When Al3As2Sb (P3m1) is calculated with DFT (PBE), the unit cell volume is 154.5 Å³ and the number of atoms in the cell is 6. We ran r²SCAN+rVV10 on CuAu2GeP2 (Cmmm, orthorhombic) and found that its unit cell volume (Z = 2) is 211.2 Å³.